Computed values

MgNi₇ [Fm-3m] by r2SCAN meta-GGA => site moments (Mg) -0.04 μB
Pd₃PtAg [C2/m] by r2SCAN meta-GGA => site moments (Pt) 0.37 μB
Cs₃NaCr₂Cl₉ [P-3m1] by r2SCAN+U+rVV10 => site moments (Cr) 3.12 μB
NaPu2F8 [P-1] by r2SCAN meta-GGA => site moments (Pu) 4.01 μB
La₆RuIn₂ [P-62m] by r2SCAN meta-GGA => site moments (In) -0.05 μB
Ti₂MoSb [P4/mmm] by r2SCAN meta-GGA => site moments (Ti) 0.12 μB, site moments (Mo) -0.04 μB
Li₂PdRhF₈ [Cmmm] by r2SCAN meta-GGA => site moments (Pd) 0.67 μB
Mn₃PdO₈ [R-3m] by r2SCAN+U+rVV10 => site moments (Mn) 2.72 μB
U₂Co₂In [P4/mbm] by r2SCAN meta-GGA => site moments (U) 1.89 μB, site moments (Co) -0.94 μB
Ba5Co4MnO14 [P21] by r2SCAN+U => site moments (Mn) -2.53 μB
FeRhAu₂ [P4mm] by r2SCAN meta-GGA => site moments (Fe) 3.31 μB, site moments (Rh) 0.84 μB
RbInUCl₆ [P-31c] by r2SCAN+U => site moments (U) 1.89 μB
Sr2VS4 [Pnn2] by r2SCAN+rVV10 => site moments (V) 0.87 μB
AgRuSbO₆ [C2/c] by r2SCAN meta-GGA => site moments (Ag) -0.36 μB, site moments (Ru) 1.38 μB
TlCe2S6 [Immm] by r2SCAN+rVV10 => site moments (Ce) 0.54 μB
Na₃LiU₂S₆ [C2/m] by r2SCAN meta-GGA => site moments (U) 1.93 μB